crystal, symmetry, method, result
FeNiO5P, "C2/c, no. 15", HSE, unit cell volume 347.5 Å³; number of atoms in the cell 32
sillenite-type Bi12GaO20, -, r²SCAN, unit cell volume 1039 Å³; number of formula units Z 2
Si6TaTi2, "Cmcm, no. 63", r²SCAN, unit-cell volume (36 atoms) 517.3 Å³
PrMn2Si2, I4/mmm, GGA-PBE, unit cell volume 167.6 Å³; number of formula units Z 2
AuCaGa, "C2/m, no. 12", PET-MAD-S 1.6 (machine-learned potential), unit cell volume 257.4 Å³; number of formula units Z 4
GeLa3S2, "Immm, no. 71", PET-OMat-S (machine-learned potential), unit cell volume 327.7 Å³; number of atoms in the cell 12
Ge2Os2Pu, "I4/mmm, no. 139", r²SCAN, cell volume V (10 atoms) 180.3 Å³
GaBiSe4, Cmmm, WC, unit cell volume 331.6 Å³; number of formula units Z 2
TiMoNiAu, P4mm, r²SCAN, unit cell volume (4 atoms) 59.39 Å³
Al4Ni2PtRu, "Amm2, no. 38", GGA-PBEsol, unit cell volume (Z = 2) 204.2 Å³
InNi2, "Pnma, no. 62", r²SCAN, volume of the conventional unit cell 162.5 Å³; number of atoms in the cell 12
Cd3HgTe4, "Amm2, no. 38", DFT-LDA, volume of the unit cell 538.3 Å³; number of formula units Z 2; volume per atom 33.64 Å³
AgBaZn6, "P4/mmm, no. 123", r²SCAN, cell volume V 164.1 Å³; number of formula units Z 1; volume per atom 20.51 Å³
CsI2In, "P2_1/m, no. 11", r2SCAN+rVV10, unit-cell volume 361.1 Å³; number of formula units Z 2
HfSi4C5, P3m1, GGA-PBE, cell volume V (Z = 1) 115.8 Å³; volume per atom 11.58 Å³
AlGaMgSe3Te, "P1, no. 1", N12, unit cell volume 187.1 Å³; number of formula units Z 1; volume per atom 26.74 Å³